crystal	symmetry	theory	vibrational entropy (50 K) [J/(mol K)]	vibrational entropy (100 K) [J/(mol K)]	vibrational entropy (200 K) [J/(mol K)]	vibrational entropy (298 K) [J/(mol K)]	vibrational entropy (600 K) [J/(mol K)]	vibrational entropy (1000 K) [J/(mol K)]
Li8PbO6 (octalithium plumbate)	R-3	r²SCAN	9	42	141	238	459	640